{"compound": "W2TeSe3", "space_group": "Pm", "method": "r²SCAN+rVV10", "shear modulus [GPa]": 27.7, "Young's modulus [GPa]": 69.1, "Poisson ratio": 0.25, "density [g/cm³]": 8.87, "hydrostatic bulk modulus [GPa]": 28.6, "universal anisotropy index": 7.9}
{"compound": "Ca₃Ni₂Zn₄", "space_group": "#12", "method": "DFT (r2SCAN)", "shear modulus [GPa]": 18.3, "Young's modulus [GPa]": 49.1, "Poisson ratio": 0.34, "density [g/cm³]": 4.66, "hydrostatic bulk modulus [GPa]": 50.9, "universal anisotropy index": 1.3}